DFT results

DFT-PBE run on InBP2 (space group R3m, no. 160) finished: unit cell volume (hexagonal axes) = 222.3 Å³, number of atoms in the cell = 12, volume per atom = 18.52 Å³
DFT (r2SCAN) run on ordered Zr0.5Ti0.5S (space group Pmma, no. 51) finished: unit cell volume = 130.8 Å³, number of atoms in the cell = 8